cubic NaF(100) with a tetragonal VNi3(001) overlayer by r2SCAN+rVV10 → minimum interfacial distance 2.18 Å, interfacial dipole energy 3.79 eV
orthorhombic Sb2S3(100) with a rhombohedral Ni3S2(10-11) overlayer by r2SCAN+rVV10 → minimum interfacial distance 2.23 Å, interfacial dipole energy 0.20 eV
cubic GaSb(111)A with a hexagonal YCu5(0001) overlayer by r2SCAN+rVV10 → minimum interfacial distance 2.44 Å, interfacial dipole energy 0.298 eV
rhombohedral AgInO2(01-12) with an orthorhombic PtGe2(010) overlayer by r2SCAN+rVV10 → minimum interfacial distance 1.88 Å, interfacial dipole energy -0.01 eV
tetragonal CuBSe2(110) with a tetragonal TiAl3(101) overlayer by r2SCAN+rVV10 → minimum interfacial distance 2.17 Å, interfacial dipole energy 0.191 eV
tetragonal InGaSb2(001) [zincblende (100)] with a hexagonal TaB2(10-12) overlayer by r2SCAN+rVV10 → minimum interfacial distance 2.28 Å, interfacial dipole energy 0.06 eV
orthorhombic MgTi2O5(001) with a hexagonal NbAu2(10-10) overlayer by r2SCAN+rVV10 → minimum interfacial distance 1.93 Å, interfacial dipole energy -0.16 eV
cubic C(111) with a trigonal BaMg2As2(10-11) overlayer by r2SCAN+rVV10 → minimum interfacial distance 2.09 Å
cuprite Cu2O(110) with an orthorhombic SrZrO3(001) overlayer by r2SCAN+rVV10 → minimum interfacial distance 1.80 Å
rhombohedral AlF3(01-12) with a Mn5Si3-type Ti5Si3(10-10) overlayer by r2SCAN+rVV10 → minimum interfacial distance 1.99 Å, interfacial dipole energy -2.08 eV
kesterite-type Cu2ZnSnS4(100) with a hexagonal ScB2(11-20) overlayer by r2SCAN+rVV10 → minimum interfacial distance 1.91 Å, interfacial dipole energy -1.03 eV
cubic Si(100) with a tetragonal ZnF2(100) overlayer, fit 2 by r2SCAN+rVV10 → minimum interfacial distance 1.67 Å, interfacial dipole energy 0.223 eV